First-principles data

strontium bismuth tantalum oxide (Sr₂BiTaO₆) in Fm-3m by PET-OMat-S (machine-learned potential) -> unit cell volume (Z = 4) 631.0 Å³
nickel oxide (Ni₇O₈) in Fm-3m by r²SCAN -> unit cell volume 562.8 Å³, number of formula units Z 4, volume per atom 9.380 Å³
holmium scandium selenide (HoSc₃Se) in Pbcm by r²SCAN -> unit cell volume 992.0 Å³, number of atoms in the cell 40
Cu-Sn compound Cu₃Sn in P6₃/mmc by r²SCAN -> unit cell volume (Z = 2) 112.7 Å³
NaMgAlF6 in P-31c by r²SCAN -> unit cell volume 212.0 Å³, number of formula units Z 2, volume per atom 11.78 Å³
Rh-Co compound RhCo₆ in C2/m by PET-OMat-S (machine-learned potential) -> unit cell volume (Z = 2) 160.1 Å³, volume per atom 11.44 Å³
barium iridium oxide (Ba₂IrO₆) in Fm-3m by PBEsol -> unit cell volume 527.3 Å³, number of atoms in the cell 36
Sn₂Ge₂Se₃Te in P4/mmm by PET-OMAD-S (machine-learned potential) -> unit cell volume 201.4 Å³, number of atoms in the cell 8, volume per atom 25.18 Å³
SrZrTeO6 in P312 by r²SCAN -> unit cell volume (Z = 1) 133.9 Å³, volume per atom 14.88 Å³
Tl₂LiAgBr₂Cl₂ in Pmm2 by MACE-MPA-0 (machine-learned potential) -> unit cell volume 240.4 Å³, number of atoms in the cell 8, volume per atom 30.04 Å³
potassium magnesium chromium fluoride (K₂MgCrF₆) in I4/mmm by PET-OMat-S (machine-learned potential) -> unit cell volume (20 atoms) 288.2 Å³
sodium beryllium phosphide (NaBe₄P₃) in R-3m by PET-OMat-S (machine-learned potential) -> unit cell volume (hexagonal axes, Z = 3) 346.3 Å³
copper mercury aluminum telluride (CuHg₂AlTe₄) in Pmn2₁ by r2SCAN+rVV10 -> unit cell volume 489.8 Å³, number of formula units Z 2, volume per atom 30.61 Å³
TiNbCAs in P63mc by PET-MAD-S 1.6 (machine-learned potential) -> unit cell volume (Z = 2) 110.4 Å³, volume per atom 13.80 Å³
Pb₃Sn₂Se₂Te₃ in C2 by PBEsol -> unit cell volume (20 atoms) 610.3 Å³, volume per atom 30.52 Å³
Li₂GeSe₃ in Imm2 by HSE06 -> unit cell volume 283.1 Å³, number of atoms in the cell 12
In₄PAs₂Sb in Pmm2 by GFN1-xTB (tight binding) -> unit cell volume 232.2 Å³, number of formula units Z 1
Mo-Rh-Zn compound MoRh₂Zn in Pmmm by r²SCAN -> unit cell volume (4 atoms) 56.22 Å³
yttrium gallium oxide (YGaO₃) in R3c by PBE -> unit cell volume (hexagonal axes, Z = 6) 352.0 Å³
In₂AlPAs₂ in I-4m2 by PBE+D3(BJ) -> unit cell volume (Z = 2) 305.7 Å³
SiO₂ in Imm2 by PBE -> unit cell volume 690.3 Å³, number of atoms in the cell 30, volume per atom 23.01 Å³
Y₆AtO₁₂ in R-3 by r²SCAN -> unit cell volume (hexagonal axes, 57 atoms) 802.6 Å³, volume per atom 14.08 Å³
Mo-Ni-Pt compound Mo₂Ni₅Pt₂ in C2/m by r²SCAN -> unit cell volume 227.9 Å³, number of atoms in the cell 18
MgSiSb₂O₈ in Amm2 by PBEsol -> unit cell volume 302.0 Å³, number of formula units Z 2, volume per atom 12.58 Å³